Within MACE-MPA-0 (machine-learned potential), MoPt2Cu (#139) is found to have a unit-cell volume (8 atoms) of 115.7 Å³. Within DFT (PBE), magnesium molybdate (#216) is found to have a cell volume (Z = 4) of 637.0 Å³. Within r2SCAN meta-GGA, MoCu3Zn2 (P4/mmm) is found to have a volume of the conventional unit cell (6 atoms) of 76.71 Å³. KLaHfZrO6 (#82) was studied in DFT (PBE), where its unit-cell volume equals 279.4 Å³ and its number of atoms in the cell equals 20. ZnHfN2 (#122) was studied in r2SCAN meta-GGA, where its unit-cell volume (Z = 4) equals 214.8 Å³. L10 PdPt was studied in r2SCAN meta-GGA, where its unit cell volume equals 30.18 Å³ and its number of atoms in the cell equals 2. NiCuAl4 (#12) was studied in BEEF-vdW, where its unit cell volume (12 atoms) equals 169.5 Å³ and its volume per atom equals 14.12 Å³. Ti5RuFe4 (#123) was studied in SevenNet-0 (machine-learned potential), where its cell volume equals 132.3 Å³ and its number of atoms in the cell equals 10. Within r2SCAN meta-GGA, HgZnSe2 (R3m) is found to have a conventional cell volume (hexagonal axes) of 311.5 Å³, a number of formula units Z of 3 and a volume per atom of 25.96 Å³. t-hafnium dioxide was studied in SevenNet-0 (machine-learned potential), where its volume of the conventional unit cell equals 67.68 Å³ and its number of atoms in the cell equals 6. Within r2SCAN meta-GGA, ZrInZn2 (#119) is found to have a unit cell volume (Z = 2) of 149.8 Å³. Within MACE-MPA-0 (machine-learned potential), CrCu2 (#139) (remark: not the ground state) is found to have a volume of the conventional unit cell of 71.65 Å³ and a number of formula units Z of 2. Cs2Cd5SnSe8 (#15) was studied in r2SCAN+rVV10, where its cell volume equals 4093 Å³ and its number of formula units Z equals 8. Within DFT-LDA, Cu2ZnSnS2Te2 (#42) is found to have a volume of the conventional unit cell (32 atoms) of 735.0 Å³. Within DFT (PBEsol), InBiSbTe (#2) is found to have a volume of the conventional unit cell of 244.5 Å³, a number of formula units Z of 2 and a volume per atom of 30.56 Å³. ZnMoN2 (#186) was studied in DFT-LDA, where its volume of the conventional unit cell (Z = 2) equals 80.99 Å³. Cs2RbYF6 (#2) was studied in r2SCAN meta-GGA, where its unit cell volume (10 atoms) equals 222.3 Å³. FeCrO3 (R-3) was studied in PBE+U, where its unit cell volume (hexagonal axes, Z = 6) equals 307.8 Å³. In2NpSbO8 (Cmmm) was studied in r2SCAN meta-GGA, where its unit cell volume equals 311.8 Å³ and its number of atoms in the cell equals 24. Sc2Zr2Se3S3 (Pm) was studied in DFT (PBEsol), where its unit cell volume (10 atoms) equals 221.2 Å³ and its volume per atom equals 22.12 Å³. Within PBE+D3, ZnTe (F-43m) is found to have a unit-cell volume (Z = 4) of 225.4 Å³ and a volume per atom of 28.18 Å³. LiCa2Ge2 (#127) was studied in r2SCAN meta-GGA, where its volume of the unit cell equals 241.6 Å³ and its number of formula units Z equals 2. Within rev-vdW-DF2, HfSn2PtSe8 (#156) is found to have a conventional cell volume (12 atoms) of 296.3 Å³. CoNiB2 (#26) was studied in HSE06 hybrid DFT, where its conventional cell volume equals 61.18 Å³, its number of formula units Z equals 2 and its volume per atom equals 7.648 Å³. Within r2SCAN+U+rVV10, chromium dibromide (#58) is found to have a unit cell volume of 160.6 Å³, a number of atoms in the cell of 6 and a volume per atom of 26.77 Å³. Within r2SCAN meta-GGA, wolframite-type ScTaO4 (P2/c) is found to have a volume of the unit cell (12 atoms) of 139.8 Å³ and a volume per atom of 11.65 Å³. Within DFT (PBEsol), manganese monosulfide (#36) is found to have a unit cell volume (Z = 4) of 154.5 Å³. Within r2SCAN meta-GGA, La3CrIn3Ge2 (P-62m) is found to have a unit cell volume (Z = 1) of 227.4 Å³ and a volume per atom of 25.27 Å³. delta-niobium mononitride was studied in SevenNet-l3i5 (machine-learned potential), where its volume of the unit cell (Z = 4) equals 88.29 Å³. Within r2SCAN meta-GGA, SnSb2 (#164) is found to have a volume of the conventional unit cell of 87.06 Å³ and a number of formula units Z of 1. SnGePb4 (#156) was studied in HSE06 hybrid DFT, where its unit cell volume (12 atoms) equals 446.7 Å³. WGeSi (I4mm) was studied in PET-OMAD-S (machine-learned potential), where its conventional cell volume equals 84.83 Å³, its number of atoms in the cell equals 6 and its volume per atom equals 14.14 Å³.